DFT results

Task: estimate the r2SCAN+rVV10 result for the TiSi2(010) [Cmcm]/Mg2Sn(111) interface.
Answer: shortest interatomic distance across the interface 2.68 Å and interface dipole Δ 1.10 eV